Computed values

ZrSeSBr2 (No. 2); r2SCAN+rVV10; V/N: 27.3 A^3/atom